Compound; Symmetry; Theory; Remark; Result
CeOs4P12; Im-3; r²SCAN; -; "unit cell volume 528.7 Å³; number of formula units Z 2"
Hf3Pt12Au; P4/mmm; r²SCAN; -; unit cell volume (Z = 1) 256.5 Å³
Ti3Nb3Bi2; R32; SevenNet-0 (machine-learned potential); -; "unit cell volume (hexagonal axes, 24 atoms) 459.1 Å³; volume per atom 19.13 Å³"
tetragonal Tm-Au compound TmAu2; I4/mmm; LDA; -; "unit cell volume 113.2 Å³; number of atoms in the cell 6"
Mg2Hg2S3Te; Cmmm; GGA-PBEsol; -; "unit cell volume 338.0 Å³; number of formula units Z 2; volume per atom 21.13 Å³"
Pd2PtZn2; Cmmm; r²SCAN; -; unit cell volume (10 atoms) 146.9 Å³
Heusler VMn2Al; Fm-3m; GGA-PBE; doubtful; "unit cell volume 197.5 Å³; number of atoms in the cell 16"
trigonal magnesium nickel oxide (MgNiO2); P-3m1; MACE-MPA-0 (machine-learned potential); -; "unit cell volume 116.1 Å³; number of atoms in the cell 12"
trigonal vanadium zirconium platinum sulfide (VZrPtS6); P3m1; r²SCAN+D3(BJ); -; "unit cell volume 176.0 Å³; number of atoms in the cell 9"
Ta3Ni; Pm-3n; GGA-PBEsol; -; "unit cell volume 128.0 Å³; number of atoms in the cell 8"
orthorhombic lithium niobium oxide (LiNb4O6); Pmmm; r²SCAN; -; "unit cell volume 141.0 Å³; number of atoms in the cell 11"
cubic Mg-Y-Co compound MgYCo4; F-43m; GGA-PBEsol; -; "unit cell volume 331.6 Å³; number of formula units Z 4"
tetragonal gold cadmium silicide (Au4Cd3Si); I4/mmm; r²SCAN+rVV10; -; "unit cell volume 310.7 Å³; number of formula units Z 2; volume per atom 19.42 Å³"
monoclinic copper germanium selenide; Cc; SevenNet-l3i5 (machine-learned potential); -; "unit cell volume (Z = 4) 534.2 Å³; volume per atom 22.26 Å³"
monoclinic Sn2PbSiO8; P2; GGA-PBEsol; -; unit cell volume (Z = 1) 134.5 Å³
rhombohedral titanium vanadium molybdenum carbide (Ti2VMoC4); R3m; BEEF-vdW; -; unit cell volume (hexagonal axes, Z = 3) 238.4 Å³
monoclinic silver mercury phosphide (Ag4HgP12); P21/c; r²SCAN; -; unit cell volume (34 atoms) 682.7 Å³
trigonal rubidium sodium copper telluride (RbNaCu2Te2); P-3m1; r²SCAN; -; "unit cell volume 163.4 Å³; number of atoms in the cell 6"
orthorhombic Ca-Pd-Zn compound CaPdZn3; Cmcm; r²SCAN; -; "unit cell volume 366.6 Å³; number of atoms in the cell 20"
rhombohedral Ge3Si4; R-3m; PET-MAD-S 1.6 (machine-learned potential); -; "unit cell volume (hexagonal axes) 890.4 Å³; number of atoms in the cell 42"
tetragonal praseodymium palladium phosphide (Pr2Pd4P3); I-4m2; r²SCAN; -; "unit cell volume 333.7 Å³; number of formula units Z 2; volume per atom 18.54 Å³"
trigonal Co-Al-Ga compound Co3AlGa2; P-3m1; GGA-PBEsol; -; "unit cell volume 68.23 Å³; number of atoms in the cell 6"
zinc-blende GaN; F-43m; GGA-PBEsol; -; unit cell volume (8 atoms) 90.91 Å³
Cu2SbTe; Amm2; rev-vdW-DF2; -; "unit cell volume 174.0 Å³; number of atoms in the cell 8"